{"compound": "BS", "space_group": "Fmm2", "method": "r2SCAN+D3(BJ)", "unit cell volume [Å³]": 218.8, "number of formula units Z": 8}
{"compound": "Ti3MoCN", "space_group": "C2", "method": "r2SCAN", "volume of the conventional unit cell [Å³]": 153.3, "number of atoms in the cell": 12}